SnPbS2 (Amm2), +1% biaxial strain in the (001) plane
functional: r2SCAN+rVV10
maximum first-shell bond length around tin: 2.520 Å
out-of-plane strain ε⊥ for the (001) orientation: -0.439 %

CrNa2H2F8 (C2/m)
functional: r2SCAN+U and HSE06
total (electronic + ionic) dielectric constant: 5.8

Mn3Cr (P4/mmm)
functional: r2SCAN+SOC
MAE density: -0.11 MJ/m³
magnetocrystalline energy: -0.010 meV per magnetic atom
spin contribution to the magnetization: 0.10 T

Nb3SiC (Cmcm)
functional: DFT (r2SCAN)
specific surface energy of the easiest face in its most favourable termination: 1.95 J m⁻²
work function of the most stable termination of the lowest-energy surface: 4.33 eV

InGa6P7 (R3m), +1% biaxial strain in the (0001) plane
functional: DFT (r2SCAN)
cell volume per atom: 21.3 A^3/atom

Ga2La8Ge (C2/m)
functional: DFT (r2SCAN)
elastic tensor component C11: 50.7 GPa
elastic tensor component C12: 23.5 GPa
elastic tensor component C13: 28.0 GPa
elastic tensor component C22: 68.6 GPa
elastic tensor component C23: 42.0 GPa
elastic tensor component C33: 50.1 GPa

Pd9ZrCa2 (P4/mmm)
functional: DFT (r2SCAN)
bare plasma frequency ωpl: 3.51 eV
rms Fermi velocity ⟨v_F²⟩^(1/2): 3.85 ×10⁵ m/s
resistivity–mean free path product (ρλ): 18.9 ×10⁻¹⁶ Ω m²
ωp,min: 3.39 eV
largest principal value of ωp: 3.57 eV
best-axis ρλ: 18.3 ×10⁻¹⁶ Ω m²

Sr2FeCuSn4 (Amm2)
functional: DFT (r2SCAN)
G-modulus: 28.7 GPa
tensile modulus: 73.0 GPa
ν: 0.27
mass per unit volume: 6.18 g/cm³
bulk modulus B: 51.6 GPa
elastic anisotropy (universal index): 0.31